Simulation summary

Li2TlYBr6 (R3)
functional: r²SCAN shifted to the HSE06 gap+SOC
n(E ⊥ c) at 589 nm: 2.00
RI at 589 nm (along c): 1.97

LiNpN2 (I4_1/amd)
functional: r2SCAN
saturation magnetic polarisation Js: 0.45 T
spin polarization of the density of states at the Fermi level: 100 %

Zr3Zn4Al2 (C2/m)
functional: r2SCAN
remark: metallic, and in good metals electrons carry most of the heat
K/μ: 1.35
longitudinal wave velocity: 6.06 km s⁻¹
S-wave velocity VS: 3.70 km s⁻¹
Debye sound velocity vD: 4.09 km s⁻¹
TD: 470 K
minimal lattice thermal conductivity (k_min): 1.1 W/m-K

Y4ZnSe2S (P2/m)
functional: HSE06
calculated E_gap: 0.00 eV